Ag2Cu2S4Ti (space group I-42m, #121), at 300 K; r2SCAN meta-GGA; a-axis lattice thermal conductivity 0.87 W/(m·K); lattice thermal conductivity κ_l in the b direction 0.87 W/(m·K); κ_lat (c axis) 0.45 W/(m·K)
Zn2SiO5 (space group Imm2), at 600 K; r2SCAN meta-GGA; phononic part of the thermal conductivity 3.1 W/(m·K); isotopically pure κ_ph 3.1 W/(m·K); lattice thermal conductivity κ_L for 100 nm grains 2.2 W/(m·K); lattice thermal diffusivity α_L 1.1 mm²/s; constant-volume heat capacity 2.72 MJ/(m³ K); heat-capacity-weighted anharmonic phonon linewidth as a percentage of frequency 6.0
Bi2Te3 (space group R3m), at 600 K; r2SCAN+rVV10; a-axis lattice thermal conductivity 1.1 W/(m·K); lattice thermal conductivity κ_l in the b direction 1.1 W/(m·K); κ_lat (c axis) 0.38 W/(m·K)
AsPSiZn (space group Cc, #9), at 300 K; r2SCAN meta-GGA; a-axis lattice thermal conductivity 22 W/(m·K); lattice thermal conductivity κ_l in the b direction 21 W/(m·K); κ_lat (c axis) 24 W/(m·K)
CrS4ScZn (space group Imma, #74), at 300 K; r2SCAN meta-GGA; phononic part of the thermal conductivity 11 W/(m·K); isotopically pure κ_ph 12 W/(m·K); lattice thermal conductivity κ_L for 100 nm grains 4.8 W/(m·K); lattice thermal diffusivity α_L 6.0 mm²/s; constant-volume heat capacity 1.92 MJ/(m³ K); heat-capacity-weighted anharmonic phonon linewidth as a percentage of frequency 1.2
Ag2PSbSr2 (space group P-6m2, #187), at 600 K; r2SCAN+rVV10; phononic part of the thermal conductivity 0.78 W/(m·K); isotopically pure κ_ph 0.78 W/(m·K); lattice thermal conductivity κ_L for 100 nm grains 0.66 W/(m·K); lattice thermal diffusivity α_L 0.49 mm²/s; constant-volume heat capacity 1.61 MJ/(m³ K); heat-capacity-weighted anharmonic phonon linewidth as a percentage of frequency 7.1
Ca2CuF2O2 (space group I4/mmm, #139), at 300 K; r2SCAN meta-GGA; a-axis lattice thermal conductivity 9.0 W/(m·K); lattice thermal conductivity κ_l in the b direction 9.0 W/(m·K); κ_lat (c axis) 5.0 W/(m·K)
NaCa2IO6 (space group P21/c), at 300 K; r2SCAN meta-GGA; a-axis lattice thermal conductivity 2.7 W/(m·K); lattice thermal conductivity κ_l in the b direction 2.8 W/(m·K); κ_lat (c axis) 2.4 W/(m·K)